DFT (r2SCAN) run on ordered CoAs0.5P0.5 (No. 11) finished: relative change in magnetic moment per unit volumetric strain, (dM/M)/(dV/V) = 1.99, K = 175 GPa
r²SCAN+rVV10 run on Na2Cu(C5O5)2·6H2O (No. 2) finished: electron effective mass for density of states calculations = 8.3 m_0, conduction-band effective DOS at 300 K = 6e+20 per cm³, spacing of the two lowest conduction bands in the spin channel of the CBM = 0.56 eV, energy distance to the bottom of the conduction band of opposite spin = 0.62 eV, mh* = 4.8 m_0, effective hole mass for density of states calculations = 3.7 m_0
DFT (r2SCAN) run on Ag2PdO2 (No. 71) finished: rms displacement of O along the a axis at 298 K = 0.111 Å, RMS atomic displacement (O, b axis, 298 K) = 0.126 Å, √⟨u_c²⟩ of O at 298 K = 0.128 Å
DFT (r2SCAN) run on AgZn2AlSe4 (I-42m) finished: distance to the convex hull = 10 meV atom⁻¹, atomization energy per atom = 3.22 eV/atom, D_calc = 5.10 g cm⁻³
PET-OMAD-S (machine-learned potential) run on ordered AlAs0.4Sb0.6 (No. 166) finished: bulk elastic modulus = 67 GPa
r²SCAN+rVV10 run on YSi2 (10-10) (P6/mmm)/ScF3 (100) (Pm-3m) junction (remark: this method failed a lab check: work of separation) finished: work of separation (WoS) = 0.56 J m-2
r²SCAN+rVV10 run on C10H9Cl2NO3 (No. 2) finished: E_form = -0.14 eV/atom
DFT (r2SCAN) run on HfZr6Zn2 (No. 2) finished: Vzz(Hf) = 7.84 ×10²¹ V/m², EFG asymmetry (Hf) = 0.90, abs(CQ) for Hf = 639 MHz, position of the highest-frequency peak in the hafnium NQR spectrum = 125 MHz, Vzz(Zn) = 1.27 ×10²¹ V/m², EFG asymmetry (Zn) = 0.33
hybrid DFT (HSE06) run on FrU(PO4)2 (No. 164) finished: computed direct gap Eg^dir = 4.07 eV
hybrid DFT (HSE06) run on Li2Hf2IrPtAlSn (No. 160) finished: computed E_gap = 1.97 eV
r²SCAN with spin–orbit coupling run on KCrO3(IO3) (No. 14) finished: r2SCAN+SOC band gap = 2.98 eV
DFT (r2SCAN) run on Zn3BN3 (No. 159) finished: D_calc = 4.72 g cm⁻³, formation energy ΔEcp relative to the most competing phases = 79 meV atom⁻¹, atomization energy per atom = 3.90 eV/atom
DFT (PBE) run on C14 Laves phase NbFe2 (P63/mmc) finished: magnetic moment = 0.31 μB/atom
hybrid DFT (HSE06) run on CdSe (110) (F-43m)/GaSb (110) (F-43m) heterojunction finished: VBO (CdSe − GaSb) = -1.48 eV
DFT (r2SCAN) run on ordered In0.8Ga0.2Sn (No. 65) finished: free-carrier plasma energy without interband screening = 9.04 eV, lowest bare plasma energy over all polarisations = 7.91 eV, energy of the lowest-lying plasmon = 12.30 eV, plasmonic quality factor −ε1/ε2 at 633 nm = 1.6, solar energy absorption of an opaque layer = 12 %, daylight transmittance of a 10 nm film = 11 %
DFT (r2SCAN) run on Bi12SiO20 (No. 197) finished: a-axis length = 10.151 Å [experiment: a = 10.104 Å (sillenite, single crystal)]